Formula  Symmetry  System  experiment  Method  Result
Mg3TiIr4  P4/mmm  -  -  r2SCAN  absorption cross section per unit volume of a small sphere in water from 400 to 700 nm 13 μm²/μm³; absorption cross section per unit volume of a small sphere in water from 700 to 1350 nm 7.6 μm²/μm³
CuAlTeS  Cc  substitutional fluorine impurity at the tellurium site, in the growth limit that most favours this defect  -  r²SCAN with HSE06 band edges  midgap formation energy 2.32 eV
BaSiO3  R-3m  -4.5% strain applied along the [1-100] axis  unstrained BaSiO3 (P212121): refractive index 1.67  PBEsol  lowest zone-center optical phonon frequency (negative if imaginary) 106.8 cm^-1; average ε∞ 3.999; n∞ (orientational average) 2.000
Ba2RuO5  I4mm  -  -  r2SCAN  VB1–VB2 splitting 1.48 eV
K2NiF4-type Rb2MgF4  -  without spin polarization  -  r²SCAN+U+rVV10  average volume per atom 15.9 Å3/atom
Ba2Ni2Ga  C2/c  -  -  r2SCAN  density of electronic states at εF 0.48 per eV per atom
K2ZnSn2Se6  P4/ncc  -  -  r²SCAN+D4  formation enthalpy -0.85 eV atom⁻¹
C6H2B2F2Se4  P-1  -  -  PET-MAD-S 1.6+D3(BJ) (machine-learned potential)  bulk modulus 10 GPa
FrBiSe2  R-3m  -  -  r²SCAN+rVV10  Bi 6s orbital occupancy per atom 2.0; centre of gravity of the occupied Bi 6s states with respect to the top of the valence band -9.72 eV; Bi 6p orbital occupancy per atom 2.3; Se 4p orbital occupancy per atom 4.8; centre of gravity of the occupied Se 4p states with respect to the top of the valence band -1.46 eV
Na2Cu2MnS4  C2/m  -  -  r2SCAN  Fermi-level DOS projected onto Cu 3d orbitals (per eV per Cu atom) 0.66; Fermi-level DOS projected onto Mn 3d orbitals (per eV per Mn atom) 0.17; Fermi-level DOS projected onto S 3p orbitals (per eV per S atom) 0.59
Np3O7F  Cmmm  -  -  r²SCAN+U  magnitude of ms(Np) with SOC 1.72 Bohr magnetons
CaMg2Zn  Cmcm  -  -  r2SCAN  Fermi-level DOS projected onto Ca 3d orbitals (per eV per Ca atom) 0.75; Fermi-level DOS projected onto Zn 3d orbitals (per eV per Zn atom) 0.004